Calculated properties

Task: estimate the r2SCAN+rVV10 result for glassy Hf$_{0.56}$Sc$_{0.33}$Si$_{0.11}$O$_{0.73}$N$_{0.73}$ (remark: a learned potential made the glass).
Answer: electronic dielectric constant 5.51 and zero-frequency dielectric constant 22.5

Q: What does r2SCAN meta-GGA give for tetragonal Nb$_{2}$WMn intermetallic (space group P4/mmm, no. 123)?
A: The main component V$_{zz}$ of the EFG tensor at Nb is -4.74 ×10²¹ V/m², the Nb-site field-gradient asymmetry parameter is 0.53, the magnitude of e²qQ/h at the Nb site is 36.7 MHz, the highest pure quadrupole resonance frequency of niobium is 5.97 MHz, the main component V$_{zz}$ of the EFG tensor at W is -17.0 ×10²¹ V/m² and the W-site field-gradient asymmetry parameter is 0.00.

Task: estimate the vdW-DF2 result for scheelite-type CaMoO4 (space group I41/a) (+6.75% shear strain between [110] and [001]) (remark: doubtful).
Answer: direction-averaged hole mass m$_{h}$ (harmonic mean) 2.386 m_0

Task: estimate the HSE06 hybrid DFT result for LiTlUS3 (space group Cmcm).
Answer: theoretical bandgap energy 2.14 eV

Q: What does r2SCAN+U give for KCe(SO4)2·H2O (space group P21/c)?
A: The main component V$_{zz}$ of the EFG tensor at K is -1.68 ×10²¹ V/m², the K-site field-gradient asymmetry parameter is 0.23, the magnitude of e²qQ/h at the K site is 2.45 MHz and the highest pure quadrupole resonance frequency of potassium is 1.24 MHz.

Task: estimate the r2SCAN+rVV10 result for trigonal Sb$_{3}$SeBr$_{7}$ (space group P3m1, no. 156).
Answer: distance to the convex hull 32 meV/atom, cohesive energy E$_{c}$ 2.54 eV atom⁻¹, volumetric mass density 4.70 g/cm3 and SOC-corrected formation energy -0.575 eV atom⁻¹

Task: estimate the r2SCAN+U result for TiV2O5 (space group Cc) (remark: not an altermagnet).
Answer: transport spin polarization for the optimal current direction 0.00 %, maximum altermagnetic spin splitting 0.00 eV and avg. altermagnetic splitting ΔE$_{avg}$ 0.000 eV

Q: What does r2SCAN meta-GGA give for monoclinic strontium zinc vanadium oxide (SrZnV$_{2}$O$_{7}$) (space group P2$_{1}$/c, no. 14)?
A: The electron effective mass m* is 4.00 m_0.

Task: estimate the r2SCAN with HSE06 band edges result for V$_{\mathrm{F}}$ in orthorhombic aluminum fluoride (AlF$_{3}$) (space group Cmcm, no. 63) (8g site at (0.22, 0.73, 0.25), under growth conditions most favorable to the defect).
Answer: E$_{form}$ at the VBM (q = +1) -5.13 eV, E$_{form}$ at the VBM (q = 0) 2.10 eV and E$_{form}$ at the VBM (q = -1) 9.99 eV

Q: What does r2SCAN meta-GGA give for monoclinic Zr$_{8}$C$_{3}$O$_{2}$ (space group C2/m, no. 12)?
A: The average volume per atom is 15.4 Å3/atom.

Task: estimate the r2SCAN meta-GGA result for chalcopyrite CuAlSe2 (space group I-42d).
Answer: distance to the convex hull 0.0 meV/atom, cohesive energy E$_{c}$ 3.89 eV atom⁻¹ and volumetric mass density 4.77 g/cm3
Measurements on it find a density of 4.7 g/cm³ (chalcopyrite).

Q: What does r2SCAN with HSE06's shift give for glassy Si$_{0.35}$B$_{0.34}$Al$_{0.31}$O$_{0.96}$N$_{0.47}$ (remark: a learned potential made the glass)?
A: The theoretical Tauc optical gap is 5.372 eV and the refractive index (633 nm) is 1.715.

Task: estimate the HSE06 with spin–orbit coupling result for conduction electrons in monoclinic Cu$_{2}$CdSiSe$_{3}$S (space group Cm, no. 8).
Answer: highest power factor normalised by the relaxation time at 900 K with a Seebeck coefficient of magnitude no less than 100 microvolts per K 8.2 ×10¹⁰ W/(m K² s)

Task: estimate the r2SCAN+rVV10 result for RbLi2YCl6 (space group R-3).
Answer: Y-site field-gradient asymmetry parameter 0.00, main component V$_{zz}$ of the EFG tensor at Cl 2.03 ×10²¹ V/m², Cl-site field-gradient asymmetry parameter 0.25, magnitude of e²qQ/h at the Cl site 4.02 MHz and highest pure quadrupole resonance frequency of chlorine 2.03 MHz

Q: What does r2SCAN+rVV10 and r2SCAN give for monoclinic Ag$_{2}$HgSiTeSe$_{3}$ (space group Cm, no. 8)?
A: The strongest IR peak position is 372 1/cm, the integrated intensity of the strongest infrared absorption band is 482 km/mol, the combined IR intensity of all vibrational modes is 1626 km/mol and the highest polar longitudinal optical phonon frequency is 425 1/cm.

Q: What does GGA-PBEsol give for trigonal indium aluminum arsenide (InAl$_{5}$As$_{6}$) (space group P3m1, no. 156)?
A: The lowest optical phonon frequency at Γ (imaginary shown as negative) is 35.30 1/cm, the isotropic average of the lattice thermal conductivity tensor at room temperature is 22.41 W/m·K, the lattice thermal conductivity perpendicular to the c axis at room temperature is 27.95 W/m·K and the κ$_{l}$,avg (300 K, no isotope scattering) is 22.42 W/m·K.

Task: estimate the r2SCAN+rVV10 with HSE06 band edges result for P$\bar{3}$m1 BaMg$_{2}$P$_{2}$(10$\bar{1}$1) on top of F$\bar{4}$3m ZnTe(100).
Answer: valence band offset of BaMg$_{2}$P$_{2}$ with respect to ZnTe -0.28 eV and conduction band offset of BaMg$_{2}$P$_{2}$ with respect to ZnTe -0.56 eV

Task: estimate the r2SCAN meta-GGA result for orthorhombic Ca$_{2}$Rh$_{2}$Cu intermetallic (space group Immm, no. 71).
Answer: net spin moment 0.00 Bohr magnetons per atom

Task: estimate the r2SCAN meta-GGA result for monoclinic Bi$_{3}$SbTe$_{6}$ (space group P2$_{1}$/m, no. 11).
Answer: bulk modulus K 20 GPa

Q: What does r2SCAN shifted to the HSE06 gap give for AgBiF4 (space group I41/amd)?
A: The direct absorption onset at α = 1 μm⁻¹ is 4.89 eV, the theoretical absorption onset energy minus bandgap is 0.11 eV, the direct absorption onset at α = 10 μm⁻¹ is 5.32 eV, the absorption coefficient at 589 nm from direct transitions is 0.00 per μm and the ideal PCE at 0.5 μm absorber thickness (direct transitions only) is 0.0 %.

Q: What does r2SCAN with spin–orbit coupling give for hole transport in monoclinic barium arsenide (BaAs$_{3}$) (space group C2/m, no. 12) (remark: The undoped crystal's own electrons and holes change the coefficient by 10 μV/K or more up to 10²⁰ per cm³ at 300 K, up to 10²⁰ at 600 K and up to 10²⁰ at 900 K, and the second set's often at heavier doping and lower temperature too. Those values, of which some even have their sign reversed, hang on the overlap, and on giving electrons and holes the same relaxation time. r2SCAN can close a real gap)?
A: The highest power factor normalised by the relaxation time at room temperature is 2.6 ×10¹⁰ W/(m K² s), the highest power factor normalised by the relaxation time at 600 K is 6.2 ×10¹⁰ W/(m K² s) and the highest power factor normalised by the relaxation time at 900 K is 8.4 ×10¹⁰ W/(m K² s).

Task: estimate the r2SCAN meta-GGA result for hexagonal scandium iron arsenide (Sc$_{6}$FeAs$_{2}$) (space group P$\bar{6}$2m, no. 189).
Answer: average volume per atom 20.0 Å3/atom

Task: estimate the r2SCAN with spin–orbit coupling result for aluminate sodalite Ca$_{4}$Al$_{6}$WO$_{16}$ (space group I$\bar{4}$3m, no. 217).
Answer: spin-orbit-induced spin splitting in the valence band 0.00 meV and conduction-band spin splitting Δ$_{c}$ 0.00 meV

Task: estimate the r2SCAN meta-GGA result for K4BaSi3O9 (space group Ama2).
Answer: phonon frequency ω of the mode with the highest Raman intensity 964 1/cm, percentage contribution of the strongest mode to the total integrated Raman intensity 32, Raman efficiency of the strongest peak 27 ×10⁻⁹ per cm per sr, sum of the scattering efficiencies of all Raman lines 83 ×10⁻⁹ per cm per sr and isotropic average of the electronic dielectric tensor 2.57